Calculated properties

1. Au₁₂Zn₃In (space group P4/mmm, #123): r²SCAN D(EF) 0.29 per eV per atom
2. IrPt₇ (space group Fm3̄m, #225): r²SCAN mean Bader basin volume V_Bader of Ir 15.2 Å^3, mean Bader basin volume V_Bader of Pt 15.1 Å^3
3. powellite (CaMoO₄), spin polarisation off: r²SCAN formation energy per atom -2.8 eV per atom [experimental value: CaMoO4 (I41/a): formation enthalpy = -369.5 kcal/mol (298 K)]
4. PtTiNb₂S₈ (space group P3m1, #156), external pressure of 3 GPa: rev-vdW-DF2 volume per atom 18 Å3/atom